Computed values

crystal; symmetry; method; result
double perovskite Ba2ScTaO6; -; DFT (LDA); "unit cell volume 538.1 Å³; number of atoms in the cell 40"
Cd2Pt3Si; R-3m; HISS; "unit cell volume (hexagonal axes, 18 atoms) 295.7 Å³; volume per atom 16.43 Å³"
KAg2MoF6; R-3; r2SCAN+U; "unit cell volume (hexagonal axes, Z = 3) 492.0 Å³; volume per atom 16.40 Å³"
Zr2TiAg; #123; DFT-r2SCAN; unit cell volume (4 atoms) 80.32 Å³
Tl2In2IClBr2; #99; DFT (LDA); "unit cell volume 231.7 Å³; number of formula units Z 1"
zinc-blende AlP; F-43m; GFN1-xTB (tight binding); "unit cell volume 172.0 Å³; number of formula units Z 4"
YScF6; C2; SevenNet-l3i5+D3(BJ) (machine-learned potential); "unit cell volume 300.6 Å³; number of atoms in the cell 16"
Rb2Cd2SSe2; #12; DFT-r2SCAN; unit cell volume (14 atoms) 442.0 Å³
Cs3HSe2O8; #12; r2SCAN+rVV10; "unit cell volume 525.6 Å³; number of formula units Z 2"
Ta3BiN4O4; Cm; PET-OMat-S (machine-learned potential); "unit cell volume 347.3 Å³; number of atoms in the cell 24; volume per atom 14.47 Å³"
LaBC5; #63; DFT-r2SCAN; "unit cell volume 329.6 Å³; number of formula units Z 4; volume per atom 11.77 Å³"
Fr3Cs3H2Cl4; C2/m; DFT-PBEsol; "unit cell volume (Z = 2) 933.9 Å³; volume per atom 38.91 Å³"
Hf5ZrS8; #8; DFT-r2SCAN; "unit cell volume 543.5 Å³; number of formula units Z 2; volume per atom 19.41 Å³"
SnMoO3; #2; r2SCAN+rVV10; "unit cell volume 152.1 Å³; number of formula units Z 2"
CH3GeNO; #62; PET-OMat-S+D3(BJ) (machine-learned potential); "unit cell volume (Z = 4) 365.5 Å³; volume per atom 13.06 Å³"
pyrite-type ruthenium disulfide; -; PET-OMAD-S (machine-learned potential); "unit cell volume (12 atoms) 173.6 Å³; volume per atom 14.47 Å³"